[PBEsol+D3] cubic Mg4Se3O (Pm-3m) (remark: doubtful: the cell and its end members may not have kept one structure): energy of mixing from MgO and MgSe in the Fm-3m structure = 360.6 meV/atom